r²SCAN+rVV10 predicts that Zr₂PTe₂ in R3̄m has a small-sphere absorption in water over the 400–700 nm range of 10 μm²/μm³ and a small-sphere absorption in water over the 700–1350 nm range of 8.5 μm²/μm³.

PBEsol predicts that RbK₂ScCl₆ in R3̄ (+1.5% uniaxial deformation along [112̄0], cell otherwise fixed) (remark: without LO-TO splitting) has a top zone-centre optical mode of 279 cm⁻¹.

PET-MAD-S 1.6 (machine-learned potential) predicts that 211 MAX phase Nb₂AlC ([112̄0] axis strained uniaxially by +2.4%) has a total energy per atom referenced to zero strain of 6.261 meV/atom and a uniaxial stress (tension positive) of 5.662 GPa.

r²SCAN predicts that AgF₃ (silver trifluoride) in P6₁22 has a mean atomic volume of 14 Å^3/atom.

r²SCAN+rVV10 predicts that LiPbVO₄ in P2₁/m has an E_exf of 39.9 meV/Å², an exfoliation energy of 81 meV/atom and a rigid-layer exfoliation energy of 57.5 meV/Å².

r²SCAN gives Sr₂Pt in P6̄2m a real dielectric function ε1(633 nm) of -7.0 and an imaginary part of the dielectric function at 633 nm of 11.

r²SCAN with spin–orbit coupling predicts that VMnCoAl in P4mm has an orbital moment μL of V for spins parallel to the c axis of -0.003 Bohr magnetons and an orbital moment μL of V for spins parallel to the a axis of -0.003 Bohr magnetons.

r²SCAN predicts that Ti5Fe3C in P4/mmm has a largest local moment of 1.33 Bohr magnetons, a Js of 0.00 T and a magnitude of the spin polarization at the Fermi level of 8 %.

LDA gives Cu₂As in P4/nmm a N(E) within ~0.2 eV of EF of 0.340 states/eV per atom.

r²SCAN gives Ca₂Ni₃PtSn₄ in P4̄m2 a zz component of the Ca electric-field-gradient tensor in its principal axis system of 0.46 ×10²¹ V/m², a Ca quadrupolar asymmetry parameter ηQ of 0.34, an abs(CQ) for Ca of 0.450 MHz and a highest NQR transition frequency for Ca of 0.095 MHz.

HSE06 predicts that Ga on Sb's site next to a vacancy of Sb in zinc-blende GaSb in F-43m (remark: Ga_Sb–v_Sb can rearrange into a lower defect; v_Sb can rearrange into a lower defect) has a binding energy of the complex for Fermi energy at mid-gap (energy released on pairing) of 0.67 eV.

r²SCAN+rVV10 predicts that a BeSiN₂(010)/BeSe(110) junction has a W_sep of 0.99 J/m², a closest atomic contact across the interface of 1.62 Å and an interface dipole of -0.30 eV.

HSE06 gives CdYZn4 in P6/mmm (on the lattice of MgYZn4) a N(E) within ~0.2 eV of EF of 0.371 states/eV per atom.

r²SCAN gives AcTaS₄ in I4₁/amd a band gap Eg neglecting spin-orbit coupling (r2SCAN) of 2.13 eV.

r²SCAN predicts that Y₄PtZn₂Al in R3̄m has a zz component of the Zn electric-field-gradient tensor in its principal axis system of 0.83 ×10²¹ V/m², a Zn quadrupolar asymmetry parameter ηQ of 0.00, an abs(CQ) for Zn of 2.45 MHz, a highest NQR transition frequency for Zn of 0.735 MHz, a zz component of the Al electric-field-gradient tensor in its principal axis system of -0.59 ×10²¹ V/m² and an Al quadrupolar asymmetry parameter ηQ of 0.00.

a dielectric-dependent hybrid with spin–orbit coupling gives the junction between β-Al₀.₅In₀.₅GaO₃ and β-Al₀.₅In₀.₂₅Ga₁.₂₅O₃, strained to β-Ga₂O₃ (010) (remark: this method failed a lab check: barrier for holes) a VBO (first layer relative to the second layer) of 0.134 eV.

r²SCAN+rVV10 predicts that RbLi2CuSe2 in I4/mmm has an average partial charge on rubidium by Bader partitioning of 0.79 e, an average partial charge on lithium by Bader partitioning of 0.88 e, an average partial charge on copper by Bader partitioning of 0.13 e and an average partial charge on selenium by Bader partitioning of -1.34 e.

PET-OMat-S (machine-learned potential) gives B19 WIr a lowest optical phonon frequency at Γ (imaginary shown as negative) of 84.89 cm⁻¹.

r²SCAN predicts that Ni₂NbSn in P6₃/mmc has a real dielectric function ε1(633 nm) of 17 and an imaginary part of the dielectric function at 633 nm of 30.

r²SCAN+rVV10 gives Ra3PI2 in C2/m a shortest Ra–P distance of 3.27 Å and a shortest Ra–I distance of 3.54 Å.

r²SCAN gives β-sodium aluminate an average electron effective mass of 0.44 m_0.

r²SCAN predicts that WNi₇ in P6̄m2 (remark: doubtful: the average over energy may be far from the value at the Fermi level itself, and can even change the other way) has a N(E) within ~0.2 eV of EF of 0.916 states/eV per atom.

vdW-DF-C09 predicts that Y₂RuPt₃Si₄ in P4̄m2 (remark: doubtful: it includes the strain energy of another functional's geometry) has a formation enthalpy of -1.1 eV atom⁻¹.

r²SCAN predicts that Eu₂MnH₆ in Fm3̄m has a formation enthalpy of -0.5 eV atom⁻¹.